Compound  Case  Theory  Remark  Result
non-crystalline Al2HfO5  Cl interstitial, mean over sites  hybrid DFT (HSE06)  this method missed its lab check; a learned potential made the glass; only 2 of 6 sites gave a value  E_vert(0→+1) referenced to the valence band maximum -0.36 eV; vertical CTL (0 → +1) depth from the CBM 6.00 eV
non-crystalline SrTiO3  Ti-site Al, mean over sites  hybrid DFT (HSE06)  this method missed its lab check; a learned potential made the glass  E_vert(0→-1) referenced to the valence band maximum 2.87 eV; vertical CTL (0 → -1) depth from the CBM 1.94 eV
non-crystalline Ta2O5  Ta-site Te, mean over sites  hybrid DFT (HSE06)  this method missed its lab check; a learned potential made the glass  E_vert(+1→0) referenced to the valence band maximum 4.61 eV; vertical CTL (+1 → 0) depth from the CBM 0.28 eV; E_vert(0→+1) referenced to the valence band maximum 1.28 eV; vertical CTL (0 → +1) depth from the CBM 3.60 eV; E_vert(0→-1) referenced to the valence band maximum 3.44 eV; vertical CTL (0 → -1) depth from the CBM 1.45 eV
amorphous Si3N4  C on N's site, mean over sites  hybrid DFT (HSE06)  this method missed its lab check in oxides; a learned potential made the glass; only 3 of 6 sites gave a value  E_vert(+2→+1) referenced to the valence band maximum 1.52 eV; vertical CTL (+2 → +1) depth from the CBM 2.83 eV
amorphous SiO2  Cd on Si's site, mean over sites  hybrid DFT (HSE06)  this method missed its lab check; a learned potential made the glass; HSE06 spreads holes too much in silica; often inside a band  E_vert(0→-1) referenced to the valence band maximum 7.77 eV; vertical CTL (0 → -1) depth from the CBM -0.28 eV
amorphous La2Hf2O7  In on Hf's site, mean over sites  hybrid DFT (HSE06)  this method missed its lab check; a learned potential made the glass  E_vert(0→-1) referenced to the valence band maximum 2.40 eV; vertical CTL (0 → -1) depth from the CBM 2.95 eV; E_vert(-2→-1) referenced to the valence band maximum 2.60 eV; vertical CTL (-2 → -1) depth from the CBM 2.76 eV; E_vert(-2→-3) referenced to the valence band maximum 4.95 eV; vertical CTL (-2 → -3) depth from the CBM 0.41 eV